{"formula": "hexagonal gallium(III) sulfide", "xc": "r2SCAN", "frequency of the strongest IR mode [cm⁻¹]": 323, "IR intensity of the most intense mode [km/mol]": 406, "total infrared intensity [km/mol]": 1607, "highest polar LO phonon frequency [cm⁻¹]": 427, "expt.": "Ga2S3 (γ, F-43m): zone-centre LO phonon 10.8 THz (298 K, infrared reflectivity)"}
{"formula": "iron(III) bromide (FeBr3)", "sg": "R-3, rhombohedral", "xc": "r2SCAN+U+rVV10 and HSE06", "frequency of the strongest IR mode [cm⁻¹]": 183, "IR intensity of the most intense mode [km/mol]": 550, "total infrared intensity [km/mol]": 725, "highest polar LO phonon frequency [cm⁻¹]": 269}
{"formula": "silver aluminum telluride (AgAlTe2)", "sg": "Pmn21, orthorhombic", "xc": "r2SCAN+rVV10 and r2SCAN", "frequency of the strongest IR mode [cm⁻¹]": 240, "IR intensity of the most intense mode [km/mol]": 291, "total infrared intensity [km/mol]": 865, "highest polar LO phonon frequency [cm⁻¹]": 373}
{"formula": "MgZn4Se5", "sg": "P3m1, trigonal", "xc": "r2SCAN", "frequency of the strongest IR mode [cm⁻¹]": 200, "IR intensity of the most intense mode [km/mol]": 652, "total infrared intensity [km/mol]": 1970, "highest polar LO phonon frequency [cm⁻¹]": 341}
{"formula": "La3AsO3", "sg": "C2/m, monoclinic", "xc": "r2SCAN", "frequency of the strongest IR mode [cm⁻¹]": 331, "IR intensity of the most intense mode [km/mol]": 1198, "total infrared intensity [km/mol]": 7443, "highest polar LO phonon frequency [cm⁻¹]": 547}
{"formula": "double perovskite Sm2MgIrO6", "xc": "PBEsol+U", "frequency of the strongest IR mode [cm⁻¹]": 597, "IR intensity of the most intense mode [km/mol]": 993, "total infrared intensity [km/mol]": 7797, "highest polar LO phonon frequency [cm⁻¹]": 668}
{"formula": "Ca2VWO6", "sg": "P21/c, monoclinic", "xc": "r2SCAN+U and HSE06", "frequency of the strongest IR mode [cm⁻¹]": 589, "IR intensity of the most intense mode [km/mol]": 1555, "total infrared intensity [km/mol]": 11065, "highest polar LO phonon frequency [cm⁻¹]": 715}
{"formula": "Pb2(CO3)Cl2", "sg": "P4/mbm", "xc": "r2SCAN", "frequency of the strongest IR mode [cm⁻¹]": 1507, "IR intensity of the most intense mode [km/mol]": 2467, "total infrared intensity [km/mol]": 5676, "highest polar LO phonon frequency [cm⁻¹]": 1571}
{"formula": "MnInCr2O6", "sg": "P1, triclinic", "xc": "r2SCAN+U and HSE06", "frequency of the strongest IR mode [cm⁻¹]": 512, "IR intensity of the most intense mode [km/mol]": 2102, "total infrared intensity [km/mol]": 8086, "highest polar LO phonon frequency [cm⁻¹]": 724}
{"formula": "post-perovskite calcium ruthenium trioxide", "xc": "r2SCAN and HSE06", "frequency of the strongest IR mode [cm⁻¹]": 474, "IR intensity of the most intense mode [km/mol]": 1579, "total infrared intensity [km/mol]": 5929, "highest polar LO phonon frequency [cm⁻¹]": 788}
{"formula": "Co2GeO3", "sg": "P-1, triclinic", "xc": "r2SCAN+U and HSE06", "frequency of the strongest IR mode [cm⁻¹]": 430, "IR intensity of the most intense mode [km/mol]": 756, "total infrared intensity [km/mol]": 3906, "highest polar LO phonon frequency [cm⁻¹]": 705}
{"formula": "P2Se2O9", "sg": "Cc, monoclinic", "xc": "r2SCAN", "frequency of the strongest IR mode [cm⁻¹]": 925, "IR intensity of the most intense mode [km/mol]": 2580, "total infrared intensity [km/mol]": 17261, "highest polar LO phonon frequency [cm⁻¹]": 1210}
{"formula": "AgFe2F8", "sg": "C2/m, monoclinic", "xc": "r2SCAN+U and HSE06", "frequency of the strongest IR mode [cm⁻¹]": 488, "IR intensity of the most intense mode [km/mol]": 958, "total infrared intensity [km/mol]": 4036, "highest polar LO phonon frequency [cm⁻¹]": 663}
{"formula": "TiGeVO6", "sg": "P42nm, tetragonal", "xc": "r2SCAN+U and HSE06", "frequency of the strongest IR mode [cm⁻¹]": 212, "IR intensity of the most intense mode [km/mol]": 3982, "total infrared intensity [km/mol]": 16029, "highest polar LO phonon frequency [cm⁻¹]": 847}
{"formula": "BaSrTeS", "sg": "R3m", "xc": "r2SCAN+rVV10 and r2SCAN", "frequency of the strongest IR mode [cm⁻¹]": 159, "IR intensity of the most intense mode [km/mol]": 579, "total infrared intensity [km/mol]": 1085, "highest polar LO phonon frequency [cm⁻¹]": 237}
{"formula": "O3-nickel dioxide", "xc": "r2SCAN+U+rVV10 and r2SCAN+U", "frequency of the strongest IR mode [cm⁻¹]": 602, "IR intensity of the most intense mode [km/mol]": 1776, "total infrared intensity [km/mol]": 1791, "highest polar LO phonon frequency [cm⁻¹]": 699}